DFT results

- lithium niobate-type magnesium metatitanate (11-20), top layer O, then O and O, from the bulk band edges: DFT-r2SCAN surface electron affinity 3.8 eV